Computed values

Q: What does HSE give for the Va_Ge defect in kesterite-type copper zinc germanium sulfide?
A: The (+2/+1) defect level above the top of the valence band is 0.09 eV, the (+2/+1) defect level below the bottom of the conduction band is 1.82 eV, the (-1/-2) defect level above the top of the valence band is 1.22 eV, the (-1/-2) defect level below the bottom of the conduction band is 0.68 eV, the (-2/-3) defect level above the top of the valence band is 1.56 eV and the (-2/-3) defect level below the bottom of the conduction band is 0.34 eV.

Q: What does r²SCAN+rVV10 shifted to the HSE06 gap give for rhombohedral CLYB [R-3m]?
A: The long-wavelength limit of the optical refractive index n∞ is 1.80, the ε∞ is 3.22, the refractive index at 589 nm is 1.83, the long-wavelength Δn is 0.005, the double refraction for 589 nm light is 0.006 and the Abbe coefficient is 32.

Q: What does r²SCAN give for tetragonal La1 Sr3 Zn4 [P4/mmm]?
A: The bare intraband plasma frequency ħω_p is 3.79 eV, the unscreened plasma energy (minimum over polarisation directions) is 2.63 eV, the lowest plasmon energy ħω_pl is 9.74 eV, the plasmonic quality factor −ε1/ε2 at 633 nm is 0.50, the percentage of solar radiation absorbed by an opaque slab is 34 % and the daylight transmittance of a 10 nm film is 34 %.

Task: estimate the r²SCAN result for Hf2Fe2In [Cmmm].
Answer: formation energy -0.12 eV atom⁻¹

Task: estimate the MACE-MPA-0 (machine-learned potential) result for monoclinic Cu2 Lu2 S1 Te3 [C2].
Answer: lowest q = 0 optical phonon frequency ν_opt (minus sign if imaginary) 47.12 cm^-1

Task: estimate the r²SCAN result for triclinic Ba5 Na2 Si32 Sr10 [P1].
Answer: formation energy -0.37 eV atom⁻¹

Task: estimate the r²SCAN result for MgBeS2 [P-4m2].
Answer: in-plane (ab) electron effective mass 0.40 m₀ and effective electron mass in the c direction 0.77 m₀

Q: What does HSE give for cubic Li1 O8 Pa3 [Pm-3m]?
A: The static relative permittivity is 36.4.